First-principles data

Crystal & Space group & Case & Method & Remark & Result \\
\hline
alpha-tin monoxide & P4/nmm, tetragonal & electrons in the conduction band & r²SCAN+SOC & The undoped crystal's own electrons and holes change the coefficient by 10 μV/K or more up to 10¹⁹ per cm³ at 300 K, up to 10¹⁹ at 600 K and up to 10²⁰ at 900 K, and the second set's often at heavier doping and lower temperature too. Those values hang on the gap, and on giving electrons and holes the same relaxation time. r2SCAN usually makes a gap too narrow. HSE06 gives these bands a gap of 0.27 eV & S at carrier concentration 1e+18 cm⁻³ and T = 900 K -82 uV/K; S at carrier concentration 1e+19 cm⁻³ and T = 900 K -89 uV/K; S at carrier concentration 1e+20 cm⁻³ and T = 900 K -119 uV/K \\
GaZr2(PO4)3 & R-3c & electrons & HSE06+SOC & The electrons are so heavy that they may hop rather than move in bands, which the calculation assumes & S at carrier concentration 1e+18 cm⁻³ and T = 900 K -837 uV/K; S at carrier concentration 1e+19 cm⁻³ and T = 900 K -639 uV/K; S at carrier concentration 1e+20 cm⁻³ and T = 900 K -441 uV/K; S at carrier concentration 1e+21 cm⁻³ and T = 900 K -244 uV/K \\
CaAg2O4 & I41/a, tetragonal & p-type transport & r²SCAN+SOC & The undoped crystal's own electrons and holes change the coefficient by 10 μV/K or more up to 10¹⁸ per cm³ at 900 K, and the second set's often at heavier doping and lower temperature too. Those values hang on the gap, and on giving electrons and holes the same relaxation time. r2SCAN usually makes a gap too narrow. HSE06 gives these bands a gap of 2.48 eV & S at carrier concentration 1e+18 cm⁻³ and T = 900 K 440 uV/K; S at carrier concentration 1e+19 cm⁻³ and T = 900 K 672 uV/K; S at carrier concentration 1e+20 cm⁻³ and T = 900 K 481 uV/K; S at carrier concentration 1e+21 cm⁻³ and T = 900 K 283 uV/K \\
Sr5Sn3 & I4/mcm, tetragonal & p-type transport & r²SCAN+SOC & The undoped crystal's own electrons and holes change the coefficient by 10 μV/K or more up to 10²¹ per cm³ at 300 K, up to 10²¹ at 600 K and up to 10²¹ at 900 K, and the second set's often at heavier doping and lower temperature too. Those values, of which some even have their sign reversed, hang on the overlap, and on giving electrons and holes the same relaxation time. r2SCAN can close a real gap. HSE06 gives these bands no gap & S at carrier concentration 1e+18 cm⁻³ and T = 900 K -66 uV/K; S at carrier concentration 1e+19 cm⁻³ and T = 900 K -66 uV/K; S at carrier concentration 1e+20 cm⁻³ and T = 900 K -59 uV/K \\
rucklidgeite (PbBi2Te4) & - & electrons in the conduction band & HSE06+SOC & - & S at carrier concentration 1e+18 cm⁻³ and T = 900 K 33 uV/K; S at carrier concentration 1e+20 cm⁻³ and T = 900 K -110 uV/K \\
C12H12CdCl2N2O2 & P-1 & electrons & r²SCAN+SOC & - & S at carrier concentration 1e+18 cm⁻³ and T = 900 K -710 uV/K; S at carrier concentration 1e+19 cm⁻³ and T = 900 K -512 uV/K; S at carrier concentration 1e+20 cm⁻³ and T = 900 K -313 uV/K; S at carrier concentration 1e+21 cm⁻³ and T = 900 K -111 uV/K \\
ZnInAsSe & R3m, rhombohedral & p-type transport & HSE06+SOC & - & S at carrier concentration 1e+18 cm⁻³ and T = 900 K 568 uV/K; S at carrier concentration 1e+19 cm⁻³ and T = 900 K 386 uV/K; S at carrier concentration 1e+20 cm⁻³ and T = 900 K 213 uV/K; S at carrier concentration 1e+21 cm⁻³ and T = 900 K 90 uV/K \\
ordered YAgTe0.5Se1.5 & Cm, monoclinic & electrons in the conduction band & HSE06+SOC & - & S at carrier concentration 1e+18 cm⁻³ and T = 900 K -598 uV/K; S at carrier concentration 1e+19 cm⁻³ and T = 900 K -401 uV/K; S at carrier concentration 1e+20 cm⁻³ and T = 900 K -220 uV/K; S at carrier concentration 1e+21 cm⁻³ and T = 900 K -112 uV/K \\
BaZnTiSe4 & P4/nbm, tetragonal & p-type transport & r²SCAN+SOC & - & S at carrier concentration 1e+18 cm⁻³ and T = 900 K 698 uV/K; S at carrier concentration 1e+19 cm⁻³ and T = 900 K 500 uV/K; S at carrier concentration 1e+20 cm⁻³ and T = 900 K 304 uV/K; S at carrier concentration 1e+21 cm⁻³ and T = 900 K 122 uV/K \\
CaTi5O11 & Pnma, orthorhombic & p-type transport & HSE06 & The holes are so heavy that they may hop rather than move in bands, which the calculation assumes & S at carrier concentration 1e+18 cm⁻³ and T = 900 K 815 uV/K; S at carrier concentration 1e+19 cm⁻³ and T = 900 K 617 uV/K; S at carrier concentration 1e+20 cm⁻³ and T = 900 K 418 uV/K; S at carrier concentration 1e+21 cm⁻³ and T = 900 K 218 uV/K \\
KInBr3 & P-3, trigonal & p-type transport & HSE06+SOC & - & S at carrier concentration 1e+18 cm⁻³ and T = 900 K 712 uV/K; S at carrier concentration 1e+19 cm⁻³ and T = 900 K 514 uV/K; S at carrier concentration 1e+20 cm⁻³ and T = 900 K 315 uV/K; S at carrier concentration 1e+21 cm⁻³ and T = 900 K 113 uV/K \\
Ru2HfSi & Fm-3m, cubic & p-type transport & r²SCAN+SOC & The undoped crystal's own electrons and holes change the coefficient by 10 μV/K or more up to 10¹⁹ per cm³ at 600 K and up to 10¹⁹ at 900 K, and the second set's often at heavier doping and lower temperature too. Those values hang on the gap, and on giving electrons and holes the same relaxation time. HSE06 gives these bands a gap of 0.80 eV & S at carrier concentration 1e+18 cm⁻³ and T = 900 K 109 uV/K; S at carrier concentration 1e+19 cm⁻³ and T = 900 K 137 uV/K; S at carrier concentration 1e+20 cm⁻³ and T = 900 K 140 uV/K \\
alpha-tin monosulfide & - & electrons in the conduction band & r²SCAN+SOC & The undoped crystal's own electrons and holes change the coefficient by 10 μV/K or more up to 10¹⁸ per cm³ at 900 K, and the second set's often at heavier doping and lower temperature too. Those values hang on the gap, and on giving electrons and holes the same relaxation time. r2SCAN usually makes a gap too narrow. HSE06 gives these bands a gap of 1.17 eV & S at carrier concentration 1e+18 cm⁻³ and T = 900 K -569 uV/K; S at carrier concentration 1e+19 cm⁻³ and T = 900 K -398 uV/K; S at carrier concentration 1e+20 cm⁻³ and T = 900 K -228 uV/K; S at carrier concentration 1e+21 cm⁻³ and T = 900 K -110 uV/K \\
Hf3O3N2 & Cm, monoclinic & p-type transport & HSE06+SOC & - & S at carrier concentration 1e+18 cm⁻³ and T = 900 K 789 uV/K; S at carrier concentration 1e+19 cm⁻³ and T = 900 K 591 uV/K; S at carrier concentration 1e+20 cm⁻³ and T = 900 K 393 uV/K; S at carrier concentration 1e+21 cm⁻³ and T = 900 K 201 uV/K \\
cubic cesium potassium antimonide & - & p-type transport & r²SCAN+SOC & - & S at carrier concentration 1e+18 cm⁻³ and T = 900 K 768 uV/K; S at carrier concentration 1e+19 cm⁻³ and T = 900 K 571 uV/K; S at carrier concentration 1e+20 cm⁻³ and T = 900 K 373 uV/K; S at carrier concentration 1e+21 cm⁻³ and T = 900 K 176 uV/K \\
K2PdAs2 & Cmcm & holes & HSE06+SOC & - & S at carrier concentration 1e+18 cm⁻³ and T = 900 K 755 uV/K; S at carrier concentration 1e+19 cm⁻³ and T = 900 K 563 uV/K; S at carrier concentration 1e+20 cm⁻³ and T = 900 K 364 uV/K; S at carrier concentration 1e+21 cm⁻³ and T = 900 K 164 uV/K \\